- InF (No. 176): r2SCAN+rVV10 CBM effective mass 0.34 m0
- SiN<sub>2</sub> (No. 205), +2% axial strain along [111] at fixed cross-section: r²SCAN wavenumber of the lowest-lying optical phonon at the Brillouin zone centre (negative if imaginary) 411.7 cm⁻¹, average electronic part of the relative permittivity 5.265, zero-frequency electronic refractive index (directional average) 2.295, signed birefringence (n<sub>ε</sub> − n<sub>ω</sub>) 0.026
- AuNiBa<sub>2</sub>N (No. 123): r²SCAN N(E<sub>F</sub>) including spin-orbit coupling 0.45 per eV per atom
- BiMg<sub>2</sub>O<sub>6</sub>P (No. 63): r2SCAN shifted to the HSE06 gap direct absorption edge (α = 1 μm⁻¹) 5.08 eV, computed absorption onset energy minus bandgap 0.01 eV, direct absorption edge (α = 10 μm⁻¹) 6.36 eV, absorption coefficient at 589 nm from direct transitions 0.00 per μm, limiting efficiency of a 0.5-micrometre-thick solar cell based on the direct absorption spectrum 0.0 %
- TlNiRhCd (No. 216): r²SCAN mean atomic volume 16.2 Å3/atom
- Mo<sub>6</sub>W (No. 12), biaxially strained by +0.8% in the (001) plane: SG4 mean density of states in a window of roughly ±0.2 eV centred on E<sub>F</sub> 0.622 states/eV per atom
- AlRbSbH (No. 156): SevenNet-0+D3(BJ) (machine-learned potential) C44 12.46 GPa, ν<sub>H</sub> 0.319, longitudinal wave velocity of the polycrystalline aggregate 3.455 km s⁻¹, polycrystalline shear wave velocity 1.780 km s⁻¹, θ<sub>D</sub>^el 198.3 K
- Dy<sub>2</sub>NdCs<sub>3</sub>Te<sub>6</sub> (No. 12): r2SCAN+rVV10 shifted to the HSE06 gap (remark: 4f levels left out) computed absorption onset energy minus bandgap 0.84 eV, direct absorption edge (α = 10 μm⁻¹) 2.81 eV, absorption coefficient at 589 nm from direct transitions 0.00 per μm, limiting efficiency of a 0.5-micrometre-thick solar cell based on the direct absorption spectrum 5.7 %
- ThTl<sub>2</sub>Te<sub>3</sub> (No. 11): HSE06 computed electronic band gap 1.16 eV
- CuBiSeO (No. 129), 6 GPa: M05-2X computed electronic band gap 4.31 eV; vs expt.: CuBiSeO (ZrSiCuAs type, P4/nmm) at ambient pressure: band gap = 0.8 eV (approximate)
- In<sub>3</sub>CuSr (No. 107), (100) surface plane, film thickness 9.0 Å: optPBE-vdW electron work function 3.74 eV
- AlKAs<sub>2</sub>O<sub>7</sub> (No. 2): r²SCAN elastic modulus c<sub>11</sub> 141 GPa, elastic modulus c<sub>12</sub> 45.7 GPa, elastic modulus c<sub>13</sub> 15.2 GPa, elastic modulus c<sub>22</sub> 144 GPa, elastic modulus c<sub>23</sub> 25.2 GPa, elastic modulus c<sub>33</sub> 107 GPa
- AlPd<sub>2</sub>Hf (No. 123): LDA (VWN) computed electronic band gap 0.00 eV; vs expt.: AlPd2Hf (L2_1, Fm-3m): band gap = 0 eV (a metal, no gap)
- V<sub>2</sub>ZrTe<sub>6</sub> (No. 12): r2SCAN+rVV10 elastic modulus c<sub>44</sub> 19.0 GPa, elastic modulus c<sub>55</sub> 13.5 GPa, elastic modulus c<sub>66</sub> 20.6 GPa, elastic modulus c<sub>15</sub> -0.1 GPa, elastic modulus c<sub>25</sub> 4.4 GPa, elastic modulus c<sub>35</sub> 8.6 GPa
- LiFeF6 (P312): PBEsol+U wavenumber of the lowest-lying optical phonon at the Brillouin zone centre (negative if imaginary) 94.33 cm⁻¹
- SnAuHo (No. 216), valence-band holes: HSE06 maximum PF/τ at 300 K 12 ×10¹⁰ W/(m K² s), maximum PF/τ at 600 K 31 ×10¹⁰ W/(m K² s), maximum PF/τ at 900 K 52 ×10¹⁰ W/(m K² s)